| Formula | Symmetry | Method | Result |
|---|---|---|---|
| titania (TiO2) | No. 59 | r²SCAN+rVV10 | unit-cell volume (6 atoms) 65.76 Å³; volume per atom 10.96 Å³ |
| rubidium lithium mercury telluride RbLiHgTe2 | No. 119 | LC-ωPBE | unit-cell volume (10 atoms) 314.2 Å³ |
| Ti5Al2Sn intermetallic | No. 139 | r2SCAN | unit-cell volume 271.8 Å³; number of atoms in the cell 16 |
| Ge2 K3 Li1 Si2 | No. 62 | r2SCAN | unit-cell volume 925.8 Å³; number of atoms in the cell 32; volume per atom 28.93 Å³ |
| bismuth tantalum selenide BiTaSe4 | No. 65 | PET-MAD-S 1.6 (machine-learned potential) | unit-cell volume 336.6 Å³; number of formula units Z 2 |
| Cl1 P2 S4 Sc1 | No. 123 | PET-MAD-S 1.6 (machine-learned potential) | unit-cell volume (8 atoms) 185.1 Å³ |
| Mg4Pb3S6Se | R3m | SevenNet-0 (machine-learned potential) | unit-cell volume (hexagonal axes) 1184 Å³; number of atoms in the cell 42 |
| Ru6MoSi6 | P6/mmm | PBE | unit-cell volume (13 atoms) 185.7 Å³ |
| cobalt platinum nickel silicide CoPt2Ni3Si6 | No. 99 | PBEsol | unit-cell volume 148.8 Å³; number of atoms in the cell 12; volume per atom 12.40 Å³ |
| Ga4 N1 P3 | No. 215 | PET-OMAD-S (machine-learned potential) | unit-cell volume 140.8 Å³; number of atoms in the cell 8; volume per atom 17.60 Å³ |
| NiRhPd6 intermetallic | No. 123 | r2SCAN | unit-cell volume 115.2 Å³; number of atoms in the cell 8 |
| tin germanide Sn7Ge | No. 8 | r2SCAN | unit-cell volume 538.6 Å³; number of formula units Z 2; volume per atom 33.66 Å³ |
| barium platinum bromide BaPtBr4 | No. 119 | r²SCAN+rVV10 | unit-cell volume 430.8 Å³; number of atoms in the cell 12; volume per atom 35.90 Å³ |
| Nb2RuPt intermetallic | No. 123 | rev-vdW-DF2 | unit-cell volume 63.90 Å³; number of atoms in the cell 4 |
| PbSiN2 | P3m1 | PBE+D3(BJ) | unit-cell volume (4 atoms) 60.10 Å³ |
| lutetium yttrium oxide LuYO3 | No. 161 | r2SCAN | unit-cell volume (hexagonal axes) 421.2 Å³; number of formula units Z 6 |
| Ta4WMo3 intermetallic | No. 69 | EAM (force field) | unit-cell volume 1071 Å³; number of formula units Z 8 |
| silver scandium telluride AgScTe2 | No. 122 | HSE06 | unit-cell volume 549.4 Å³; number of atoms in the cell 16 |
| Mo1 S4 Se2 W2 | No. 156 | GFN1-xTB (tight binding) | unit-cell volume (Z = 1) 159.6 Å³ |
| Cd1 Hg1 Mg3 Se1 Te4 | No. 8 | PBEsol | unit-cell volume 646.9 Å³; number of formula units Z 2 |
| Sc3Pd2 | P4/mmm | SevenNet-l3i5 (machine-learned potential) | unit-cell volume (Z = 2) 193.5 Å³; volume per atom 19.35 Å³ |
| In4 S4 Si1 | No. 205 | r2SCAN | unit-cell volume (72 atoms) 1840 Å³ |
| Cs2Se | Fm-3m | r²SCAN+rVV10 | unit-cell volume 581.9 Å³; number of atoms in the cell 12; volume per atom 48.49 Å³ |
| Cu2CoIrS4 | Pm | SevenNet-0 (machine-learned potential) | unit-cell volume 140.6 Å³; number of atoms in the cell 8 |
| holmium manganese carbide HoMnC2 | No. 38 | r2SCAN | unit-cell volume 100.0 Å³; number of formula units Z 2; volume per atom 12.50 Å³ |
| IrCuAl2 intermetallic | No. 123 | SevenNet-0 (machine-learned potential) | unit-cell volume (4 atoms) 54.92 Å³ |
| Cs3Mn2SnBr9 | P-3m1 | r²SCAN+U+rVV10 | unit-cell volume 500.4 Å³; number of formula units Z 1; volume per atom 33.36 Å³ |
| C2 S1 Sr2 | No. 166 | r²SCAN+rVV10 | unit-cell volume (hexagonal axes, Z = 3) 341.6 Å³; volume per atom 22.77 Å³ |
| Pb2ZrHfO6 | Pmm2 | PBE | unit-cell volume (10 atoms) 147.6 Å³ |
| Sn2GeTe3 | Cmc21 | r²SCAN+rVV10 | unit-cell volume 746.4 Å³; number of atoms in the cell 24 |
| MoPt2Cu intermetallic | No. 123 | SevenNet-l3i5 (machine-learned potential) | unit-cell volume 59.44 Å³; number of atoms in the cell 4 |
| lithium tetrathioantimonate (Li3SbS4) | No. 121 | HSE06 | unit-cell volume 348.5 Å³; number of formula units Z 2 |